{"formula": "P-1 Fe3Al2Si3(001) on R-3m KHoS2(0001)", "xc": "r2SCAN+rVV10 with HSE06 band edges", "remark": "4f levels left out", "band offset VBM(Fe3Al2Si3) − VBM(KHoS2) [eV]": 0.827, "band offset CBM(Fe3Al2Si3) − CBM(KHoS2) [eV]": -1.35}
{"formula": "PbSi4C", "sg": "Imm2, no. 44", "case": "-2.4% axial strain in the [010] direction", "xc": "PBEsol", "lowest zone-centre optic mode frequency (negative when imaginary) [1/cm]": 60.25}